compound	space group	functional	result
alpha-elemental tin	-	DFT (r2SCAN)	cell volume V 283.1 Å³; number of atoms in the cell 8
In₃AlP₃Sb	No. 6	PET-OMAD-S (machine-learned potential)	unit cell volume 209.0 Å³; number of atoms in the cell 8